DFT results

DFT (LDA) predicts that trigonal Al1 Ga1 N1 Sb1 in #156 has a cell volume V (Z = 1) of 70.64 Å³.
DFT (PBEsol) predicts that hexagonal B64 Hf15 Mg15 U1 V1 in #191 has a unit cell volume of 935.0 Å³ and a number of atoms in the cell of 96.
DFT (r2SCAN) gives monoclinic Ga1 O4 Sc1 Zn1 in #10 a unit-cell volume (14 atoms) of 158.3 Å³.
PET-OMAD-S (machine-learned potential) gives rhombohedral In2 Mg3 in #166 a volume of the unit cell (hexagonal axes, Z = 3) of 344.4 Å³ and a volume per atom of 22.96 Å³.